With DFT-HSE06, we obtain for Bi<sub>2</sub>F<sub>8</sub>Hg (C2/m) a mean bond length between the Hg site and its 6 nearest neighbours of 2.296 Å.